Computed values

LiGeBr3 in R3c, no. 161 was studied in r2SCAN+rVV10, where its volume of the conventional unit cell (hexagonal axes) equals 827.7 Å³ and its number of formula units Z equals 6. Fe2NiPb in P4/mmm was studied in DFT-LDA, where its cell volume equals 52.50 Å³, its number of atoms in the cell equals 4 and its volume per atom equals 13.12 Å³. Within DFT (r2SCAN), Ba2Mg2Sb2O in P63/mmc, no. 194 is found to have a unit-cell volume (14 atoms) of 401.6 Å³. ZnHg4SeTe4 in Imm2 was studied in SOGGA, where its unit cell volume equals 632.9 Å³ and its number of formula units Z equals 2. Ba3Cu2O6 in I4/mmm, no. 139 was studied in DFT (r2SCAN), where its cell volume V (22 atoms) equals 335.1 Å³. GdFe3(BO3)4 in R32, no. 155 was studied in HSE06+D3, where its unit-cell volume (hexagonal axes) equals 592.2 Å³ and its number of atoms in the cell equals 60. InSnBSe5 in R3m was studied in r2SCAN+rVV10, where its unit cell volume (hexagonal axes, Z = 3) equals 566.4 Å³ and its volume per atom equals 23.60 Å³. ReCoB2 in Amm2, no. 38 was studied in DFT (r2SCAN), where its volume of the conventional unit cell equals 71.25 Å³ and its number of formula units Z equals 2.